First-principles data

r²SCAN+rVV10 with HSE06 band edges predicts that monolayer PtSe2 on Ru(0001) (remark: this method failed a lab check: a barrier's change between two contacts, against spectra) has an electron Schottky barrier of 1.135 eV and a hole Schottky barrier of 0.606 eV. r²SCAN gives AgZnAlF6 (No. 163) a me* (∥ ab) of 0.54 m₀ and a conduction-band effective mass along c of 0.56 m₀. HSE gives a (001)-oriented surface of potassium hexafluoroarsenate (No. 12) (film thickness 12.6 Å) a theoretical VBM–CBM gap of 8.3 eV. r²SCAN predicts that Na2ZnB2O5 (No. 15) has an absolute value of eQV_zz/h at the zinc nucleus of 5.43 MHz, a Zn NQR frequency ν_NQR (highest line) of 1.62 MHz, an electric field gradient (EFG) Vzz at boron nuclei of 2.63 ×10²¹ V/m², a (Vxx − Vyy)/Vzz at the B site of 0.42, an absolute value of eQV_zz/h at the boron nucleus of 2.58 MHz and a B NQR frequency ν_NQR (highest line) of 1.33 MHz. r²SCAN+rVV10 gives Imma Zn2SnO4(010) [spinel (110)] on P21/c As2Se3(010) a work of separation of 0.67 J m-2, a shortest distance across the interface of 1.83 Å and an interfacial dipole shift of -0.21 eV. GGA-PBEsol predicts that Zr2Pt2GaAs (No. 122) has a minimum optical phonon frequency ω_min at the Γ point (imaginary modes negative) of 90.02 cm⁻¹. r²SCAN predicts that Co2Ir (No. 8) has a density of 14.09 g/cm³, a cohesive energy (E_coh) of 5.50 eV/atom and a total density of states (TDOS) at EF of 0.78 per eV per atom. r²SCAN+rVV10 predicts that KNa5Se3 (No. 63) has an energy separation ΔE to the next valence band of 0.00 eV. PET-OMAD-S (machine-learned potential) gives CuZnIn (F-43m) (remark: without LO-TO splitting) a top zone-centre optical mode of 186 cm⁻¹. derived from diffusion Monte Carlo on cohesion (with LDA's fixed nodes) and from the RPA on formation and cohesion (on r²SCAN's orbitals) predicts that strontium thioaluminate (No. 66) has a RPA underbinding in the cohesive energy of 0.17 eV/atom. r²SCAN+rVV10 gives SrZnSbI (No. 166) a conduction-band effective mass of 0.10 m₀. r²SCAN+rVV10 with HSE06 band edges gives Im-3 IrAs3(100) on P4/nmm LaCuOSe(100) a hole barrier from IrAs3 into LaCuOSe of 0.96 eV and an electron barrier from LaCuOSe into IrAs3 of -0.94 eV. r²SCAN predicts that CsRb3Mg2Pb2 (Pm) (at 300 K) has a grain-interior phonon thermal conductivity parallel to a at 100 nm grain size of 0.34 W m-1 K-1, a b-axis κph within one 100 nm crystallite of 0.58 W m-1 K-1 and an intragrain lattice thermal conductivity along c for a grain size of 100 nm of 0.36 W m-1 K-1. r²SCAN+rVV10 predicts that tetragonal Sn(110) on a face-centered cubic Pt(111) substrate has a work of separation of 3.18 J m-2, a shortest distance across the interface of 2.57 Å and a ΔΦ (Sn relative to Pt) of -1.31 eV. r²SCAN+U predicts that NaCrHf2F11 (P-1) has a heat of formation of -3.7 eV/atom. r²SCAN predicts that VNi4Ir (No. 12) has a K0 of 246 GPa. r²SCAN+rVV10 gives Hf0.74Ta0.18Ge0.08O2.09 glass (remark: a learned potential made the glass) a clamped-ion relative permittivity of 4.25 and a static dielectric constant of 17.5. GGA-PBEsol predicts that K2MgH3F (No. 71) (external pressure of 1.5 GPa) has a minimum optical phonon frequency ω_min at the Γ point (imaginary modes negative) of 115.5 cm⁻¹, an average high-frequency dielectric constant of 2.891 and a mean long-wavelength refractive index of 1.700. r²SCAN+U predicts that ScCrO3 (Pnma) has an rms vibrational amplitude of scandium along a single axis at T = 0 K of 0.042 Å, an rms vibrational amplitude of chromium along a single axis at T = 0 K of 0.035 Å and an rms vibrational amplitude of oxygen along a single axis at T = 0 K of 0.053 Å. r²SCAN + SOC predicts that AgAlGeTe4 (No. 82) (remark: The undoped crystal's own electrons and holes change the coefficient by 10 μV/K or more up to 10¹⁸ per cm³ at 600 K and up to 10¹⁹ at 900 K, and the second set's often at heavier doping and lower temperature too. Those values hang on the gap, and on giving electrons and holes the same relaxation time. r2SCAN usually makes a gap too narrow. HSE06 gives these bands a gap of 0.88 eV) has a Seebeck coefficient S of the undoped material at 300 K of 77 μV K⁻¹, a Seebeck coefficient S of the undoped material at 600 K of -33 μV K⁻¹ and a Seebeck coefficient S of the undoped material at 900 K of -36 μV K⁻¹. PET-MAD-S 1.6 (machine-learned potential) predicts that T′-phase lanthanum cuprate has a minimum optical phonon frequency ω_min at the Γ point (imaginary modes negative) of 113.6 cm⁻¹. r²SCAN+rVV10 with HSE06 band edges predicts that N on Te's site in Cd4Te3Se (P-43m) (in the growth that favours it most) has a formation energy in the 0 charge state with the Fermi level at the valence band maximum of 3.49 eV and a formation energy in the -1 charge state with the Fermi level at the valence band maximum of 3.57 eV. r²SCAN predicts that terbium dodecaboride (No. 225) has an electric field gradient (EFG) Vzz at terbium nuclei of 0.00 ×10²¹ V/m², an electric field gradient (EFG) Vzz at boron nuclei of 1.12 ×10²¹ V/m², a (Vxx − Vyy)/Vzz at the B site of 0.91, an absolute value of eQV_zz/h at the boron nucleus of 1.10 MHz and a B NQR frequency ν_NQR (highest line) of 0.620 MHz. r²SCAN gives La3Zn2 (No. 139) a mean net atomic charge of La from Bader analysis of 0.81 e and a mean net atomic charge of Zn from Bader analysis of -1.22 e. r²SCAN gives Ti10Al3Sb3 (No. 189) a shear modulus of 61.5 GPa, an E-modulus of 158 GPa, a Poisson ratio (ν) of 0.28, a density of 5.41 g/cm³, a bulk modulus (K) of 120 GPa and a universal anisotropy of 0.36. HSE gives CsSn2Cl5 (I4/mcm) an ε∞ of 3.70, a refractive index n of 1.92, a refractive index anisotropy (Δn) of 0.228, an optical reflectivity at photon energies below Eg of 0.100 and an αe of 27.2 Å³ per formula unit. r²SCAN+rVV10 predicts that C6H10MnN8O (No. 2) has an elastic tensor component C44 of 6.8 GPa, an elastic tensor component C55 of 11.0 GPa, an elastic tensor component C66 of 14.1 GPa, an elastic tensor component C14 of 0.1 GPa, an elastic tensor component C15 of -0.6 GPa and an elastic tensor component C16 of -1.8 GPa. GW (G0W0@r²SCAN) predicts that spinel Y2ZnSe4 has a theoretical VBM–CBM gap of 1.6 eV. r²SCAN predicts that Mg8Pt2Ge (Immm) has a reflectance at a wavelength of 450 nm of 58 %, a reflectance at a wavelength of 550 nm of 55 %, a reflectance at a wavelength of 633 nm of 56 % and a reflectance at a wavelength of 650 nm of 58 %. Measurements on SrLaAlO4 (I4/mmm) find a thermal conductivity of 6.1 W/(m K) (single crystal, Yb-doped laser crystal). Boltzmann equation in PET-MAD, on a structure that the potential relaxed and DFT didn't predicts that SLAO (No. 107) (temperature: 300) has a coherence fraction κC/κL at 300 K (MLIP, BTE) of 5.00 %, a four-phonon scattering fraction for heat-carrying phonons at 300 K (BTE, MLIP) of 7.0 %, a MFP below which phonons contribute 50% of κ_lat at 300 K (ML potential, BTE) of 29.4 nm, a lattice thermal conductivity κa at 300 K (Boltzmann transport, ML potential) of 8.94 W m-1 K-1, a lattice thermal conductivity κb at 300 K from BTE calculations with an ML potential of 8.94 W m-1 K-1 and a lattice thermal conductivity along the c axis at 300 K (BTE, MLIP) of 5.33 W m-1 K-1. r²SCAN gives Sc3Cu8Zn (R3m) a K0 of 121 GPa. r²SCAN+rVV10 predicts that OsClF3 (No. 2) has a density of states effective mass for electrons of 9.4 m₀, an effective density of states for electrons at T = 300 K of 7.2e+20 per cm³, an energy of the next same-spin conduction band above the lowest conduction band of 0.11 eV, a hole effective mass mp* of 38 m₀, a hole DOS mass mdh of 22 m₀ and a hole effective density of states (Nv) at 300 K of 2.6e+21 per cm³.